perturbation theory (r2SCAN) gives Ag₂InGaTe₂Se₂ in P1 an optical dielectric constant (AMSET input) of 9.0.
perturbation theory (r2SCAN) predicts that Ga₂SbP in I4̄2d (temperature: 600, bands: hse06, carriers: electrons, doping: 19) has an optical dielectric constant (AMSET input) of 12.1.
perturbation theory (r2SCAN) predicts that CaZnSbBr in P-3m1 (temperature: 900, bands: hse06, carriers: electrons, doping: 19) has an optical dielectric constant (AMSET input) of 7.1.
perturbation theory (r2SCAN) gives OsSbTe in P21/c an optical dielectric constant (AMSET input) of 16.5.
perturbation theory (r2SCAN) predicts that zinc indium telluride in I4̄ has an optical dielectric constant (AMSET input) of 8.5.